Computed values

monoclinic KTiPSe5 (space group C2/m, No. 12) was studied in r²SCAN, where its shear modulus μ equals 7 GPa and its Young's modulus equals 18 GPa.